DFT results

TiNi₂Cu (space group I4/mmm) by r2SCAN meta-GGA → real part of the dielectric function at 633 nm 8.4, imaginary part of the dielectric function at 633 nm 32
SnTe₂ (space group P6₃mc) by r2SCAN+rVV10 → real part of the dielectric function at 633 nm -0.02, imaginary part of the dielectric function at 633 nm 11
Sr4Pd2Pt (space group R-3m) by r2SCAN meta-GGA → real part of the dielectric function at 633 nm 1.7, imaginary part of the dielectric function at 633 nm 15
NbPd₆Au₂ (space group P4₂/mnm) by r2SCAN meta-GGA → real part of the dielectric function at 633 nm -0.54, imaginary part of the dielectric function at 633 nm 33
NbNi₁₅Si₄ (space group P4/mmm) by r2SCAN meta-GGA → real part of the dielectric function at 633 nm -9.0, imaginary part of the dielectric function at 633 nm 33
TiNb₆Rh₂ (space group C2/m) by r2SCAN meta-GGA → real part of the dielectric function at 633 nm -14, imaginary part of the dielectric function at 633 nm 32
MnCuAu2 (space group P4/mmm) by r2SCAN meta-GGA → real part of the dielectric function at 633 nm -6.9, imaginary part of the dielectric function at 633 nm 7.9
Y2S (space group P-3m1) by r2SCAN+rVV10 → real part of the dielectric function at 633 nm -3.7, imaginary part of the dielectric function at 633 nm 13
Pd₄CuTe (space group Cmcm) by r2SCAN meta-GGA → real part of the dielectric function at 633 nm -7.0, imaginary part of the dielectric function at 633 nm 21
Y2Zn5Ga (space group Cmcm) by r2SCAN meta-GGA → real part of the dielectric function at 633 nm -7.6, imaginary part of the dielectric function at 633 nm 17
Sc₅HfP₆ (space group C2/m) by r2SCAN meta-GGA → real part of the dielectric function at 633 nm 10, imaginary part of the dielectric function at 633 nm 12
TiTa3Ga2C2 (space group P3m1) by r2SCAN meta-GGA → real part of the dielectric function at 633 nm 3.7, imaginary part of the dielectric function at 633 nm 18
Sc₂Zr₃Ni₂ (space group C2/m) by r2SCAN meta-GGA → real part of the dielectric function at 633 nm -2.0, imaginary part of the dielectric function at 633 nm 23
Cr₂FeZnN (space group P4/mmm) by r2SCAN meta-GGA → real part of the dielectric function at 633 nm 0.70, imaginary part of the dielectric function at 633 nm 18
RhPd2Sb6 (space group P-31m) by r2SCAN meta-GGA → real part of the dielectric function at 633 nm -0.95, imaginary part of the dielectric function at 633 nm 33
ScAgSb2 (space group P4/nmm) by r2SCAN meta-GGA → real part of the dielectric function at 633 nm 0.43, imaginary part of the dielectric function at 633 nm 20
InTa₂Se₄ (space group Imm2) by r2SCAN+rVV10 → real part of the dielectric function at 633 nm 9.8, imaginary part of the dielectric function at 633 nm 6.4
Sc₃IrCu₂ (space group P-3m1) by r2SCAN meta-GGA → real part of the dielectric function at 633 nm -0.45, imaginary part of the dielectric function at 633 nm 10
SrPt5Sb2 (space group Immm) by r2SCAN meta-GGA → real part of the dielectric function at 633 nm -4.3, imaginary part of the dielectric function at 633 nm 17
Mg₂Ru₅SiP₂ (space group P4/mbm) by r2SCAN meta-GGA → real part of the dielectric function at 633 nm 7.4, imaginary part of the dielectric function at 633 nm 13
LaYPS (space group R3m) by r2SCAN meta-GGA → real part of the dielectric function at 633 nm 3.1, imaginary part of the dielectric function at 633 nm 0.81
Pd₃InP (space group P1) by r2SCAN meta-GGA → real part of the dielectric function at 633 nm -2.7, imaginary part of the dielectric function at 633 nm 17
Au₂ZnSn₂ (space group P2₁/m) by r2SCAN meta-GGA → real part of the dielectric function at 633 nm -26, imaginary part of the dielectric function at 633 nm 18
BaRhGa₆ (space group P4/mmm) by r2SCAN meta-GGA → real part of the dielectric function at 633 nm -9.9, imaginary part of the dielectric function at 633 nm 20